{"compound": "CsTh3Te6", "space_group": "P-31m", "method": "r2SCAN+rVV10", "unit cell volume [Å³]": 487.4, "number of formula units Z": 1}
{"compound": "Ge2SbInS5", "space_group": "P3m1", "method": "rVV10", "unit cell volume [Å³]": 204.2, "number of formula units Z": 1}
{"compound": "AgCuHgSiS4", "space_group": "I-4", "method": "GGA-PBEsol", "unit cell volume (16 atoms) [Å³]": 322.1}
{"compound": "NiCoSn8", "space_group": "C222", "method": "PET-OMat-S (machine-learned potential)", "unit cell volume [Å³]": 462.3, "number of atoms in the cell": 20}
{"compound": "Al3AsSe3", "space_group": "R3m", "method": "GGA-PBEsol", "unit cell volume (hexagonal axes, Z = 3) [Å³]": 458.7}
{"compound": "Mg6Ni2Ag", "space_group": "C2/m", "method": "MACE-MPA-0 (machine-learned potential)", "unit cell volume [Å³]": 317.8, "number of formula units Z": 2, "volume per atom [Å³]": 17.66}
{"compound": "CoSnCl4F2", "space_group": "P-1", "method": "GGA-PBEsol", "unit cell volume (8 atoms) [Å³]": 160.9}
{"compound": "B2 NiMn", "method": "PET-OMat-S (machine-learned potential)", "unit cell volume (2 atoms) [Å³]": 24.71}